Simulation summary

According to DFT-r2SCAN, Cu3In3O8 (space group No. 14) (at 600 K) has a phonon frequency below which 50% of the heat is carried for a grain size of 100 nm of 64 cm^-1 and a phonon frequency below which 90% of the heat is carried for a grain size of 100 nm of 178 cm^-1.

According to DFT-r2SCAN, Ni3SnSe2S2 (space group C2) has a Ni 3d orbital occupancy per atom of 8.7, a centroid of the occupied Ni 3d PDOS (EF = 0) of -2.22 eV, a Sn 5s orbital occupancy per atom of 1.4, a centroid of the occupied Sn 5s PDOS (EF = 0) of -8.21 eV, a Sn 5p orbital occupancy per atom of 2.0 and a Se 4p orbital occupancy per atom of 4.6.

At the r2SCAN+rVV10 level, K3Ac2NpSe6 (space group No. 12) shows a density-of-states mass of conduction electrons of 1.5 m_0, a Nc at 300 K of 4.5e+19 cm⁻³, an energy offset of the next same-spin conduction band of 0.07 eV, an effective mass of a hole (m*h) of 11 m_0, a mdh* of 8.5 m_0 and an effective density of states in the valence band at 300 K of 6.2e+20 cm⁻³.

According to r2SCAN+rVV10, AgScTe2 (space group No. 10) has a silver electric field gradient (Vzz) of -3.80 ×10²¹ V/m² and a silver electric field gradient (EFG) asymmetry parameter of 0.49.

At the r2SCAN+rVV10 level, Bi2Sn2Te5 (space group No. 164) shows a V/N of 33.5 Å³/atom.

At the DFT-r2SCAN level, MoPd5Ag2 (space group No. 139) shows a D(EF) of 0.60 per eV per atom.

According to DFT-r2SCAN, CaRh6As4 (space group P-6m2) has a u_rms,∥c(Ca, 298 K) of 0.077 angstrom, a √⟨u_⊥c²⟩ of Ca at 298 K of 0.093 angstrom, a u_rms,∥c(Rh, 298 K) of 0.081 angstrom, a √⟨u_⊥c²⟩ of Rh at 298 K of 0.072 angstrom, a u_rms,∥c(As, 298 K) of 0.070 angstrom and a √⟨u_⊥c²⟩ of As at 298 K of 0.067 angstrom.

According to HISS, In substituting for Sc in Y4ScS4 (space group I4/m) (1 in 4) has a density of states N(E) averaged over approximately EF ± 0.4 eV of 0.419 states/eV per atom.

At the r2SCAN+rVV10 level, ZnInCl3 (space group No. 1) shows an occupied Cl 3p band center relative to the valence band maximum of -2.63 eV.

At the DFT-r2SCAN level, a dilute Cu dopant in Y2BiO2 (space group No. 139) (remark: it replaces Bi) shows a solution energy E_sol at solute saturation of 1.26 eV and a volume difference relative to the pure host of -5.6 Å³ per solute atom.

According to r2SCAN+rVV10, Cs3Sn2Br5Cl2 (space group No. 139) has an energy offset between the first and second valence bands of 0.46 eV.

At the DFT-HSE06 level, an O self-interstitial (O_i) in Zr3SiO8 (space group No. 121) shows a trap depth Ec − Et (2+/1+) of 5.62 eV, a trap level Et − Ev (1+/0) of 1.11 eV, a trap depth Ec − Et (1+/0) of 4.54 eV, a trap level Et − Ev (0/2-) of 2.59 eV and a trap depth Ec − Et (0/2-) of 3.07 eV.

According to r2SCAN+rVV10, V3O7(OH) (space group No. 11) has a shortest O–H distance of 0.97 angstrom and a shortest V–O distance of 1.57 angstrom.

At the DFT-PBEsol level, Ga2S2Se (space group No. 9) shows a minimum optical phonon frequency ω_min at the Γ point (imaginary modes negative) of 59.82 cm^-1, a direction-averaged optical dielectric constant of 6.731 and a mean long-wavelength refractive index of 2.595.

According to r2SCAN+D3(BJ), HfSe2I2 (space group No. 2) has a V/N of 32.0 Å³/atom.

According to DFT-r2SCAN, the (001) facet of HfZr3O6 (space group No. 35) has an E_surf of 1.48 J/m^2.

According to DFT-r2SCAN, NaScP2S6 (space group No. 43) (at 300 K) has a median speed of heat-carrying phonons along the lowest-κ direction of 1.3 km s⁻¹ and a median τ of heat-carrying phonons along the direction of lowest κ of 7.2 ps.

According to EAM (force field), ZrCo7 (space group No. 187) has a minimum optical phonon frequency ω_min at the Γ point (imaginary modes negative) of 94.72 cm^-1.

At the PET-OMAD-S (machine-learned potential) level, Zn3Sn2S3Se2 (space group No. 160) (at 2 GPa) shows a V/N of 19.2 Å³/atom.

According to r2SCAN+rVV10, Sr5YSe6 (space group No. 12) has a C46 of 15.3 GPa.

According to DFT-HSE06, molybdenum(VI) oxide (MoO3) (space group No. 9) has a calculated bandgap of 3.43 eV. When MoO3 (Pnma) is measured, the optical gap is 3.05 eV (approximate).

According to DFT-HSE06, a B substitutional on Zr (BZr) in amorphous O66.67Zr33.33 (mean over sites) (remark: this method missed its lab check; a learned potential made the glass; only 1 of 6 sites gave a value) has a vertical (Franck–Condon) 0 → -1 transition level above the VBM of 2.61 eV and a vertical transition level (0 → -1), depth below the conduction band minimum of 2.36 eV.

According to DFT-r2SCAN, the (102) surface of MoSi2-type Hf2Cu (space group I4/mmm) has a vacuum work function of 3.98 eV.

At the DFT-r2SCAN level, Pt4SeS3 (space group No. 115) shows a C11 of 202 GPa, a C12 of 55.3 GPa, a C13 of 122 GPa, a C33 of 309 GPa, a C44 of 25.7 GPa and a C66 of 10.9 GPa.

At the DFT-r2SCAN level, Ba3CaZn4 (space group No. 123) shows a V/N of 31.3 Å³/atom.

At the DFT-r2SCAN level, Ta5NbRu6 (space group Immm) shows a shortest Ta–Ru distance of 2.62 angstrom and a shortest Ta–Nb distance of 2.83 angstrom.

At the DFT-PBEsol level, MnCo2Ge (space group Fm-3m) (-0.8% uniaxial strain along [111]) (remark: without LO-TO splitting) shows an ω_max(Γ) of 286 cm^-1.

At the DFT-r2SCAN level, BaPtRuO6 (space group No. 149) shows a V/N of 15.1 Å³/atom.

According to r2SCAN+rVV10, YH2 (111) (Fm-3m) on SnS (100) (Pnma) (remark: this method failed a lab check: work of separation) has a work of separation W_sep of 0.547 J/m^2.

According to r2SCAN+rVV10 with HSE06 band edges, Zn(0001) on ZnF2(110) (rutile structure) has an n-type barrier height of 0.466 eV.

According to HSE06 + SOC, free holes in ZnGaAlTe2Se2 (space group No. 1) has a S (600 K, doping 1e+18 cm⁻³) of 565 μV/K, a S (600 K, doping 1e+19 cm⁻³) of 370 μV/K, a S (600 K, doping 1e+20 cm⁻³) of 194 μV/K and a S (600 K, doping 1e+21 cm⁻³) of 91 μV/K.

At the r2SCAN+rVV10 level, SrCaMgSbP (space group Cmc21) shows a mean phonon frequency ⟨ω⟩ for Sr atoms of 106 cm^-1, a mean phonon frequency ⟨ω⟩ for Ca atoms of 170 cm^-1, a mean phonon frequency ⟨ω⟩ for Mg atoms of 236 cm^-1, a mean phonon frequency ⟨ω⟩ for Sb atoms of 107 cm^-1 and a mean phonon frequency ⟨ω⟩ for P atoms of 222 cm^-1.